HfTi₂Cu₃ in P-3m1 | r2SCAN | calculated energy gap 0.00 eV
RuMnIr₆ in P4/mmm | r2SCAN | total magnetic moment per atom 0.00 Bohr magnetons per atom
Zr₄Nb₂Au₃C₃ in C2/c | r2SCAN | product of resistivity and electron mean free path along the least favourable axis 44.1 ×10⁻¹⁶ Ω m²
CrTa₂NbC₄ in R3m | AM05 | electronic DOS in a window of about ±0.4 eV centered on the Fermi energy 0.445 states/eV per atom | spin polarisation of the electronic states near the Fermi level 19.07 % | maximum site-projected spin moment 1.821 μB